* In2O3 (Ia-3), Fe_i migration, bixbyite, q = +2, unpaired electrons: 4: HSE06 hybrid DFT migration barrier (in all three dimensions) 0.62 eV
* ZnS (F-43m), Ta_i migration, zinc-blende, q = +4, unpaired electrons: 1: r2SCAN meta-GGA (remark: In r2SCAN a form with the displaced host atom further from the guest, or the host further rearranged, lies up to 0.2 eV below the lowest compact form) migration barrier (in all three dimensions) 1.05 eV